Crystal & Space group & Case & Theory & Remark & Result \\
\hline
La$_{0.56}$Hf$_{0.38}$Ti$_{0.06}$O$_{x}$ glass & - & - & r²SCAN with HSE06's shift & a learned potential made the glass & calculated Tauc gap 4.873 eV; refractive index at 633 nm 2.068 \\
La$_{4}$Sn$_{2}$Bi & I$\bar{4}$2d, no. 122 & - & r2SCAN & - & electrons per atom (filled shells, La 5d) 2.0; band centre from the Fermi level (filled shells, La 5d) -1.90 eV; electrons per atom (filled shells, La 4f) 0.1; band centre from the Fermi level (filled shells, La 4f) -1.40 eV; electrons per atom (filled shells, Sn 5s) 1.4; band centre from the Fermi level (filled shells, Sn 5s) -7.01 eV \\
CuRhSiS$_{4}$(011) surface & Imma, no. 74 & terminated by half a plane of Rh over Cu & r2SCAN & - & empty surface states below conduction bottom 0.84 eV; tensile surface stress averaged over directions -0.3 N/m \\
Ba$_{2}$CrTaO$_{6}$ & Fm$\bar{3}$m, no. 225 & at a temperature of 300 K & r²SCAN+U & - & lattice thermal conductivity 11 W/(m K); isotopically pure lattice thermal conductivity 11 W/(m K); lattice thermal conductivity in 100 nm grains 6.6 W/(m K); lattice thermal diffusivity 4.4 mm²/s; isochoric heat capacity 2.54 MJ/(m³ K); heat capacity weighted anharmonic linewidth percent of frequency 1.1 \\
MgAl10O16 & R3m & - & r2SCAN & signs depend on the cell's orientation & piezoelectric strain coefficient (d15) 1.1 pC/N; piezoelectric strain coefficient (d22) 0.6 pC/N; piezoelectric strain coefficient (d31) 0.3 pC/N; piezoelectric strain coefficient (d33) -0.6 pC/N \\
Al$_{2}$CrO$_{5}$ & C2/c, no. 15 & - & r²SCAN+U & - & mean phonon frequency (Al) 414 cm-1; mean phonon frequency (Cr) 343 cm-1; mean phonon frequency (O) 516 cm-1 \\
Rb$_{2}$Al$_{2}$Sb$_{2}$O$_{7}$ & P$\bar{3}$m1, no. 164 & at a temperature of 600 K & r2SCAN & - & cubic forces at classical thermal displacements percent of harmonic 25; four phonon percent of heat carrying phonons scattering 26; tunnelling percent of conductivity 22 \\
BaLa$_{2}$MgO$_{5}$ & Immm, no. 71 & negative charge carriers (e⁻) & HSE06 + spin-orbit coupling & - & highest power factor over relaxation time (300 K) 4.9 ×10¹⁰ W/(m K² s); highest power factor over relaxation time (600 K) 16 ×10¹⁰ W/(m K² s); highest power factor over relaxation time (900 K) 28 ×10¹⁰ W/(m K² s) \\
D03 Fe$_{3}$Ni & - & - & r²SCAN + spin-orbit coupling & - & orbital moments (spins along a, Ni) 0.065 μB \\
Al$_{3}$CoNi & P3m1, no. 156 & - & HSE06 & - & lowest optical phonon at the zone centre (negative if imaginary) 217.0 cm⁻¹ \\
Mg$_{2}$Cd$_{2}$SSe$_{3}$ & P3m1, no. 156 & (11$\bar{2}$0) in-plane biaxial strain of +2% & PBEsol & doubtful & mean electronic relative permittivity 5.777; long-wavelength refractive index (mean over directions) 2.404 \\
Ag2HgGeSe2Te2 & Fmm2 & +3% uniaxial strain along [100] & r2SCAN & - & energy relative to the unstrained cell 2.218 meV/atom; uniaxial stress, positive in tension 0.759 GPa \\
scandium monogermanide & Cmcm, no. 63 & at a temperature of 600 K & r2SCAN & - & cubic forces at classical thermal displacements percent of harmonic 20; four phonon percent of heat carrying phonons scattering 16; tunnelling percent of conductivity 2 \\
amorphous Al70Ta24Si6 oxide & - & - & r2SCAN & a learned potential made the glass & formation energy -3.062 eV/atom \\
beta-gallia & - & Zn atom occupying a Ga lattice site adjacent to a Be atom occupying a Ga lattice site & HSE06 & the host may rearrange around Be_Ga–Zn_Ga(+1) & transition level above valence band (+1/0) 0.54 eV; transition level below conduction band (+1/0) 3.64 eV \\
BaSrCoO$_{4}$ & P2$_{1}$/m, no. 11 & - & r²SCAN+U & - & largest spin moment within a sphere 2.93 μB \\
Fe$_{5}$O(PO$_{4}$)$_{3}$ & P2$_{1}$/m, no. 11 & - & HSE06 & - & sizes of the largest moments within atomic spheres (Fe) 3.94 μB; sizes of the largest moments within atomic spheres (O) 0.12 μB \\
Ca$_{2}$MgN$_{6}$C$_{6}$O$_{6}$ & R$\bar{3}$, no. 148 & - & r2SCAN & - & lowest optical phonon at the zone centre (negative if imaginary) 122.2 cm⁻¹ \\
Mn$_{4}$Ni & I4/m, no. 87 & - & PBEsol & - & density 8.973 g/cm³; mean distance to the nearest neighbour 2.399 Å; lattice constant a 5.417 Å; lattice constant c 3.511 Å; mean distance from the Mn site to its 8 nearest neighbours 2.427 Å \\
Si–Sb–Se glass (15 at.% Si, 15 at.% Sb and 70 at.% Se) & - & - & r²SCAN+rVV10 & a learned potential made the glass & electronic dielectric constant 6.87; static dielectric constant 13.2 \\
Pm$\bar{3}$m Ti$_{3}$AlC(100) grown on F$\bar{4}$3m AlSb(110) & - & - & r²SCAN+rVV10 & - & shortest distance across 1.93 Å; interface dipole 0.28 eV \\
Y$_{4}$Pd$_{2}$Ga$_{5}$ & P2/m, no. 10 & - & r2SCAN & - & shear modulus 34.5 GPa; Young's modulus 90.3 GPa; Poisson ratio 0.31; density 6.53 g/cm³; hydrostatic bulk modulus 76.2 GPa; universal anisotropy index 0.67 \\
CaZnSbH & P3m1, no. 156 & - & r2SCAN & - & electron mass (in the ab plane) 0.21 m_e; electron mass (along c) 0.55 m_e \\
La$_{2}$HfSe$_{5}$(100) surface & Pnma, no. 62 & terminated by HfSe over 2 Se & r2SCAN & - & tensile surface stress averaged over directions -0.6 N/m \\